Calculated properties

[DFT (r2SCAN)] KAg2PO3S (Cm): cell volume = 261.5 Å³, number of atoms in the cell = 16
[DFT-PBEsol] trigonal V2Nb2TaN5 (P3m1): cell volume = 97.91 Å³, number of atoms in the cell = 10, volume per atom = 9.791 Å³
[PET-OMat-S (machine-learned potential)] orthorhombic NbTaO4 (Cmmm): cell volume = 146.0 Å³, number of formula units Z = 2
[DFT-PBEsol] orthorhombic Ti2LaB2 (Fmmm): cell volume = 323.6 Å³, number of atoms in the cell = 20
[DFT-PBEsol] trigonal Cu5Pt (P-3m1): cell volume (6 atoms) = 73.72 Å³, volume per atom = 12.29 Å³
[hybrid DFT (HSE06)] monoclinic Cu8Au3 (C2/m): cell volume = 299.4 Å³, number of formula units Z = 2
[r²SCAN+rVV10] cubic IrLi2Sb (F-43m): cell volume (16 atoms) = 238.7 Å³
[DFT-PBEsol] trigonal NiGe4 (P3_121): cell volume (15 atoms) = 245.5 Å³
[DFT (LDA)] cubic Al12Ti (Im-3): cell volume (26 atoms) = 423.9 Å³
[DFT (r2SCAN)] monoclinic WYN3 (C2/c): cell volume (Z = 8) = 607.2 Å³
[hybrid DFT (HSE06)] tetragonal Pb2CaS3 (I4/mmm): cell volume (12 atoms) = 306.8 Å³, volume per atom = 25.57 Å³
[MACE-MPA-0 (machine-learned potential)] monoclinic Cd2As2O7 (C2/c): cell volume (Z = 4) = 638.6 Å³
[hybrid DFT (HSE06)] Rb3K2AuSb2 (R-3m): cell volume (hexagonal axes) = 945.3 Å³, number of atoms in the cell = 24
[rVV10] tetragonal In3Pd2Au (P4/mmm): cell volume = 117.4 Å³, number of atoms in the cell = 6
[DFT-PBEsol] ZnCd4S2Te3 (Cm): cell volume = 573.8 Å³, number of formula units Z = 2
[DFT (LDA)] tetragonal SnCdLi2Te4 (I-42m): cell volume = 495.2 Å³, number of formula units Z = 2, volume per atom = 30.95 Å³